First-principles data

Crystal & Space group & Case & Theory & Remark & Result \\
\hline
(1 1 1)-oriented Cu$_{2}$YO$_{4}$ surface & C2/c, #15 & top layer O, then Cu, from the bulk band edges & DFT-r2SCAN & - & surface electron affinity 5.29 eV \\
BiB3O6 & Pca21 & B vacancy, site 4a at 0.0 0.82 0.08, in the growth that favours it most & r2SCAN with HSE06 band edges & further charges may be stable & formation energy E$_{f}$ of the defect with charge -3 for a Fermi level at the top of the valence band 9.36 eV \\